First-principles data

[HSE06 with r2SCAN's spin-orbit shift] vertical BiOCl/Bi2Te2S heterostructure of monolayers: calculated upper sheet's gap = 3.51 eV